Computed values

[r2SCAN+rVV10] monoclinic Ga2PbI2Br2 [C2/m, no. 12]: in-plane electron mass = 0.41 m₀, m*_DOS (electrons) = 0.61 m₀, conduction-band effective DOS at 300 K = 1.2e+19 per cm³, energy distance from the lowest conduction band to the next = 0.60 eV, hole effective mass m_h* = 0.88 m₀, hole eff. mass (in-plane) = 0.94 m₀
[r2SCAN+rVV10] monoclinic MgAsS3 [C2/m, no. 12]: in-plane electron mass = 0.46 m₀, m*_DOS (electrons) = 1.9 m₀, conduction-band effective DOS at 300 K = 6.6e+19 per cm³, energy distance from the lowest conduction band to the next = 0.10 eV, hole effective mass m_h* = 1.7 m₀, hole eff. mass (in-plane) = 1.4 m₀
[r2SCAN+U+rVV10] monoclinic CoH2Br2 [C2/m, no. 12]: in-plane electron mass = 9.0 m₀, m*_DOS (electrons) = 15 m₀, conduction-band effective DOS at 300 K = 1.4e+21 per cm³, energy separation to the next conduction band of the same spin = 0.39 eV, energy of the opposite-spin conduction band minimum above the CBM = 2.19 eV, hole effective mass m_h* = 2.3 m₀
[r2SCAN+rVV10] monoclinic YBr4 [C2/m, no. 12]: in-plane electron mass = 2.0 m₀, m*_DOS (electrons) = 4.8 m₀, conduction-band effective DOS at 300 K = 2.6e+20 per cm³, energy distance from the lowest conduction band to the next = 1.26 eV, hole effective mass m_h* = 15 m₀, hole eff. mass (in-plane) = 18 m₀
[r2SCAN+rVV10] orthorhombic silicon monotelluride [Cmc21, no. 36]: in-plane electron mass = 0.23 m₀, m*_DOS (electrons) = 0.53 m₀, conduction-band effective DOS at 300 K = 9.8e+18 per cm³, energy distance from the lowest conduction band to the next = 0.92 eV, hole effective mass m_h* = 0.66 m₀, hole eff. mass (in-plane) = 0.54 m₀
[r2SCAN+rVV10] monoclinic PaScS4 [C2/m, no. 12]: in-plane electron mass = 2.6 m₀, m*_DOS (electrons) = 6.7 m₀, conduction-band effective DOS at 300 K = 4.3e+20 per cm³, energy distance from the lowest conduction band to the next = 0.06 eV, hole effective mass m_h* = 0.93 m₀, hole eff. mass (in-plane) = 0.84 m₀